Simulation summary

| compound | symmetry | method | result |
|---|---|---|---|
| AgCu2S4Ta | P-42m | DFT-r2SCAN | highest lattice vibrational frequency 414 cm-1; average phonon frequency 198 cm-1; Debye characteristic temperature from the first moment of the phonon spectrum 380 K; largest gap in the vibrational density of states (VDOS) 124 cm-1; zero-point energy (ZPE) 36.9 meV atom⁻¹; specific isochoric heat capacity cv at T = 298 K 0.333 kJ/(kg K) |
| FGd4Na5O16Si4 | I-4 | DFT-r2SCAN | highest lattice vibrational frequency 1031 cm-1; maximum ωLO(Γ) 1025 cm-1; average phonon frequency 380 cm-1; Debye characteristic temperature from the first moment of the phonon spectrum 729 K; largest gap in the vibrational density of states (VDOS) 281 cm-1; zero-point energy (ZPE) 70.7 meV atom⁻¹ |